First-principles data

Calculations on TiNiRu5 in P4/mmm with HSE06 yield a conventional cell volume (Z = 1) of 97.93 Å³ and a volume per atom of 13.99 Å³.